First-principles data

[r2SCAN meta-GGA] GaIn5Zn (C2/c): volume per atom = 24.0 A^3/atom